Simulation summary

Q: What does r²SCAN give for V4SiC2 (P63/mmc)?
A: The volume of the unit cell is 153.4 Å³ and the number of atoms in the cell is 14.

Q: What does r²SCAN give for MgMnVB2O6 (Pnn2)?
A: The conventional cell volume is 216.7 Å³ and the number of formula units Z is 2.

Task: estimate the r²SCAN result for PdPt6Ti (P4/mmm).
Answer: unit cell volume 120.7 Å³, number of atoms in the cell 8 and volume per atom 15.09 Å³

Task: estimate the r²SCAN result for Au2Ag3Mg (R32).
Answer: volume of the conventional unit cell (hexagonal axes) 312.8 Å³, number of formula units Z 3 and volume per atom 17.38 Å³

Task: estimate the PBEsol+D3 result for La2MgSrO5 (Immm).
Answer: unit-cell volume 264.2 Å³, number of atoms in the cell 18 and volume per atom 14.68 Å³

Task: estimate the OFR2 result for Ga4Sc3HfSb4 (I4mm).
Answer: volume of the conventional unit cell 513.0 Å³, number of atoms in the cell 24 and volume per atom 21.38 Å³

Q: What does RPBE give for MoHfN2 (P-6m2)?
A: The unit-cell volume is 44.13 Å³ and the number of formula units Z is 1.

Q: What does mBEEF give for tantalum dioxide fluoride (Imma)?
A: The unit-cell volume (Z = 4) is 241.5 Å³.

Task: estimate the GGA-PBEsol result for AgCuSn (I4/mmm).
Answer: unit cell volume 214.1 Å³, number of formula units Z 4 and volume per atom 17.84 Å³

Q: What does r²SCAN give for TiHf2ScC4 (R-3m)?
A: The conventional cell volume (hexagonal axes) is 287.0 Å³ and the number of atoms in the cell is 24.

Q: What does GGA-PBEsol give for TiZrSrBaO6 (P4/n)?
A: The volume of the conventional unit cell is 263.9 Å³ and the number of formula units Z is 2.

Task: estimate the r2SCAN+SOC result for Zn4CdMgSe2Te4 (C222).
Answer: unit-cell volume (24 atoms) 680.0 Å³

Task: estimate the PBE+D3(BJ) result for AlBi2Pd3I2 (I-4m2).
Answer: unit-cell volume (16 atoms) 392.3 Å³

Task: estimate the revPBE+D3(BJ) result for ordered Cd0.25Zn0.75O (Pm).
Answer: conventional cell volume (8 atoms) 105.6 Å³

Q: What does r2SCAN+rVV10 give for ZnGaSbTe (R3m)?
A: The unit cell volume (hexagonal axes, Z = 3) is 340.1 Å³ and the volume per atom is 28.34 Å³.

Q: What does r²SCAN give for Ca2Mg(AsO4)2·2H2O (P21/c)?
A: The unit-cell volume is 400.9 Å³ and the number of formula units Z is 2.